DFT results

compound	space group	functional	unit cell volume [Å³]	number of formula units Z	volume per atom [Å³]
Sr(OH)2	Pnma	DFT-PBEsol	224.8	4	11.24